When Hf₂CrB₂ in P4/mbm is calculated with r²SCAN, the relative change in magnetic moment per unit volumetric strain, (dM/M)/(dV/V) is 2.30 and the B is 190 GPa.
When Ho2Ni12As7 in P-6 is calculated with r²SCAN, the closest Ni–As contact distance is 2.25 Å and the closest Ho–As contact distance is 2.94 Å.
When a tetragonal AgGaS₂ (110)/tetragonal AgAlS₂ (110) stack, lattice match 3 is calculated with r2SCAN+rVV10, the work of separation (WoS) is 0.69 J m-2, the closest approach of atoms across the junction is 2.27 Å and the interface dipole is -0.07 eV.
We ran MS-PBEl on cobalt-site arsenic in TaCo₂ in Fd3̄m (1 out of 16) and found that its D(E) averaged from about 0.4 eV below to about 0.4 eV above EF is 1.120 states/eV per atom, its spin polarization ratio near the Fermi energy is -5.96 %, its total spin magnetic moment of the cell is 1.25 μ_B and its largest on-site spin moment is 0.134 μ_B.
When PtZnSn in F4̄3m is calculated with HSE, the theoretical band gap Eg is 0.0 eV.
We ran HSE on barium tungsten oxide-II and found that its theoretical minimum direct band gap is 5.25 eV, its theoretical SOC-corrected band gap is 5.11 eV and its theoretical Eg^dir (with SOC) is 5.20 eV.
When BaCu₂CdF₈ in I422 is calculated with r2SCAN shifted to the HSE06 gap, the static refractive index n(0) is 1.53, the optical permittivity ε_opt is 2.33, the index of refraction at 589 nm is 1.54, the long-wavelength Δn is 0.019, the double refraction for 589 nm light is 0.021 and the Abbe number is 72.
We ran vdW-DF3-opt2 on Zr₈NiPtAlGa in P422 (1:1 superlattice) and found that its D(E) averaged from about 0.4 eV below to about 0.4 eV above EF is 1.273 states/eV per atom.
We ran r2SCAN + spin-orbit coupling on n-type carriers in Ag₄SnP₁₀ in R3m (remark: The undoped crystal's own electrons and holes change the coefficient by 10 μV/K or more up to 10¹⁹ per cm³ at 300 K, up to 10²⁰ at 600 K and up to 10²⁰ at 900 K, and the second set's often at heavier doping and lower temperature too. Those values, of which some even have their sign reversed, hang on the overlap, and on giving electrons and holes the same relaxation time. r2SCAN can close a real gap. HSE06 gives these bands no gap) and found that its S (900 K, doping 1e+18 cm⁻³) is -12 uV/K, its S (900 K, doping 1e+19 cm⁻³) is -17 uV/K, its S (900 K, doping 1e+20 cm⁻³) is -60 uV/K and its S (900 K, doping 1e+21 cm⁻³) is -66 uV/K.
We ran r2SCAN+rVV10 on non-crystalline Al₂₁.₅Ba₁₀.₃Si₇.₇La₃.₄O₄₄.₄N₁₂.₅ (remark: a learned potential made the glass) and found that its volumetric mass density is 4.01 g cm⁻³.
When Hf₃AuCu₂Zn₃ in P6̄2m is calculated with LDA, the theoretical band gap Eg is 0.0 eV.
When the (112̄0) surface plane of Mg₂Pb₃S₃Se₂ in R3̄m (film thickness 4.0 Å) is calculated with HSE, the surface EA is 2.7 eV.
When Cd4BeSTe4 in R3m is calculated with HSE, the atomic volume is 31 Å³ per atom.
When Ta₃V₃Co₁₀ in Imm2 is calculated with GGA-PBEsol, the average bond length from Ta to its 12 closest atoms is 2.589 Å.
When Cu₆Zn₃Ga₂ in C2/m is calculated with r²SCAN, the closest Cu–Ga contact distance is 2.42 Å, the closest Cu–Zn contact distance is 2.50 Å and the closest Zn–Ga contact distance is 2.59 Å.
When CuCoSe₂ in P4̄2m is calculated with r²SCAN, the atomic volume is 20 Å³ per atom.
We ran r2SCAN+rVV10 with HSE06 band edges on rhombohedral Cs₂O (0001) with a cubic CdSe (111)A overlayer and found that its valence band offset ΔEv (positive if lower in Cs₂O) is -1.49 eV and its conduction band offset ΔEc (positive if lower in Cs₂O) is -2.36 eV.
When Nb₅Ge₂P in I4/mcm is calculated with r²SCAN, the atomic volume is 16 Å³ per atom.
We ran r²SCAN on NiGa in P6/mmm and found that its Vzz(Ni) is -3.18 ×10²¹ V/m², its Ni quadrupolar asymmetry parameter ηQ is 0.73, its absolute value of eQV_zz/h at the nickel nucleus is 12.5 MHz and its highest nuclear quadrupole resonance frequency of nickel is 6.77 MHz.
We ran r2SCAN with HSE06 band edges on a bismuth-on-germanium antisite defect in sillenite-type Bi₁₂GeO₂₀ (growth conditions most conducive to defect formation) and found that its formation energy in the -1 charge state with the Fermi level at the valence band maximum is 2.59 eV.
When orthorhombic germanium disulphide in Fdd2 (cell and ions relaxed in r2SCAN+rVV10) is calculated with RPA, the formation energy from the elements is -0.4 eV/atom. Experimentally, GeS2 (phase not stated) has a formation enthalpy of -125.4 kJ/mol (298 K).
When the (0001) surface plane of beta-tellurium(VI) oxide (outermost layer a half layer of O, subsurface Te, from the bulk band edges) is calculated with r²SCAN, the surface EA is 7.1 eV.
We ran r²SCAN on Sc₂Zn₁₆Al in R3m and found that its dNN(Zn–Zn) is 2.47 Å, its closest Zn–Al contact distance is 2.58 Å, its closest Sc–Zn contact distance is 2.96 Å and its closest Sc–Al contact distance is 3.02 Å.
When CuNb₄Se₈ in C2/m is calculated with r2SCAN+rVV10, the (ρλ)_max (worst transport axis) is 173 ×10⁻¹⁶ Ω m².